Simulation summary

potassium thallium indium sulfide KTl$_{6}$In$_{7}$S$_{14}$ (R-3, no. 148), temperature: 600, bands: hse06, carriers: electrons, doping: 19; AMSET without the carriers' screening of phonons (r2SCAN's bands fitted to HSE06's, with spin-orbit coupling); n-type Seebeck coefficient S (10¹⁹ cm⁻³, 600 K, AMSET): -373 μV K⁻¹; (S²σ)_max (n-type, T = 600 K, AMSET): 9.9 μW/(cm K²); n-type PF_max at 600 K (AMSET, best axis): 12.2 μW/(cm K²); n-type power factor anisotropy at 600 K (AMSET, best-axis peak over worst-axis value at the same doping): 1.4; peak n-type ZT at 600 K with an assumed lattice thermal conductivity: 0.47
MgAg$_{2}$GeO$_{4}$ (Pc, no. 7), temperature: 600, bands: hse06, carriers: electrons, doping: 19; AMSET without the carriers' screening of phonons (r2SCAN's bands fitted to HSE06's, with spin-orbit coupling); n-type Seebeck coefficient S (10¹⁹ cm⁻³, 600 K, AMSET): -246 μV K⁻¹; (S²σ)_max (n-type, T = 600 K, AMSET): 2.2 μW/(cm K²); n-type PF_max at 600 K (AMSET, best axis): 2.4 μW/(cm K²); n-type power factor anisotropy at 600 K (AMSET, best-axis peak over worst-axis value at the same doping): 1.2; peak n-type ZT at 600 K with an assumed lattice thermal conductivity: 0.12